Computed values

tetragonal W$_{9}$Si (space group P4/nmm) by DFT-r2SCAN => net magnetic moment 0.00 μB per formula unit
Bi3FeMo2O12 (space group C2/c) by PBE+D3 (remark: D3 may have made this false; in its own antiferromagnetic order) => net moment 0.00 μB/formula unit
monoclinic CdGa$_{2}$Se$_{2}$S$_{2}$ (space group C2) by DFT-r2SCAN => magnetic moment 0.00 μB/formula unit
orthorhombic LaAu$_{3}$O$_{6}$ (space group Pmmn) by DFT-r2SCAN => net magnetic moment 0.00 μB/formula unit